Calculated properties

crystal & space group & theory & remark & result \\
\hline
Ba4ZrO6 & R-3c & SevenNet-l3i5 (machine-learned potential) & - & unit cell volume (hexagonal axes, 66 atoms) 1262 Å³ \\
rhombohedral I$_{6}$In$_{2}$PbSr & R3 & r²SCAN+rVV10 & - & volume of the conventional unit cell (hexagonal axes, 30 atoms) 1366 Å³; volume per atom 45.54 Å³ \\
SnO & R-3 & DFT-r2SCAN & - & cell volume V (hexagonal axes, 36 atoms) 782.6 Å³ \\
PdCuH & P213 & DFT-r2SCAN & - & unit cell volume (12 atoms) 118.4 Å³ \\
trigonal Ag$_{8}$CuSn$_{3}$ & P3m1 & HISS & - & conventional cell volume 236.5 Å³; number of atoms in the cell 12 \\
Nb2MoReS8 & Pmm2 & PBE+D3(BJ) & - & unit cell volume 212.3 Å³; number of atoms in the cell 12; volume per atom 17.69 Å³ \\
tetragonal HfO$_{8}$Zr$_{3}$ & P4/mmm & DFT (LDA) & - & conventional cell volume (12 atoms) 126.5 Å³; volume per atom 10.54 Å³ \\
tetragonal Pd$_{2}$Ti & I4/mmm & DFT-PBEsol & doubtful: it relaxed to a cell whose proportions differ from the given one's by over 8% & volume of the unit cell (Z = 2) 89.61 Å³ \\
cubic F$_{6}$PdSr & Fm$\bar{3}$m & DFT-r2SCAN & - & conventional cell volume 636.8 Å³; number of formula units Z 4; volume per atom 19.90 Å³ \\
tetragonal AsNbO$_{5}$ & P4/nmm & MACE-MPA-0 (machine-learned potential) & - & conventional cell volume (Z = 2) 193.8 Å³ \\
orthorhombic B$_{3}$In$_{4}$P$_{7}$ & Imm2 & DFT-r2SCAN & - & cell volume (Z = 2) 523.3 Å³ \\
C8H13I2NO & P21 & r²SCAN+rVV10 & - & unit cell volume (50 atoms) 580.0 Å³ \\
rhombohedral Ga$_{2}$SeTe & R3m & PET-OMat-S+D3(BJ) (machine-learned potential) & - & volume of the unit cell (hexagonal axes, 12 atoms) 325.6 Å³; volume per atom 27.13 Å³ \\
Bi2O2Se & I4/mmm & DFT-PBEsol & - & volume of the conventional unit cell (10 atoms) 182.2 Å³; volume per atom 18.22 Å³ \\
CS2 & Pa-3 & HSE06+D3 & - & volume of the conventional unit cell 368.5 Å³; number of formula units Z 4 \\
MgSc3Rh3Zn2 & Amm2 & DFT-PBEsol & - & unit cell volume (18 atoms) 303.4 Å³; volume per atom 16.85 Å³ \\
tetragonal FeNi$_{6}$Pt & P4/mmm & DFT-PBEsol & - & cell volume 89.20 Å³; number of atoms in the cell 8 \\
tetragonal Hf$_{2}$Ir$_{3}$Sc & P4/mmm & r²SCAN+SOC & - & unit-cell volume (6 atoms) 102.6 Å³ \\
rhombohedral Fe$_{3}$Ni$_{3}$O$_{8}$ & R$\bar{3}$m & DFT-r2SCAN & - & cell volume (hexagonal axes, 42 atoms) 420.8 Å³; volume per atom 10.02 Å³ \\
triclinic Hf$_{4}$Se$_{3}$Te & P1 & DFT-r2SCAN & - & unit cell volume (16 atoms) 325.0 Å³ \\
La6Pt4CuAuIn6 & P-62m & DFT-HSE06 & - & unit cell volume 433.7 Å³; number of formula units Z 1 \\
Cs3As & P63/mmc & DFT-r2SCAN & - & unit-cell volume 390.6 Å³; number of atoms in the cell 8 \\
rock-salt InP & Fm-3m & r²SCAN-L & - & unit cell volume 167.1 Å³; number of formula units Z 4 \\
tetragonal AsBaPt$_{2}$ & I$\bar{4}$2d & DFT (LDA) & - & unit cell volume 423.6 Å³; number of atoms in the cell 16 \\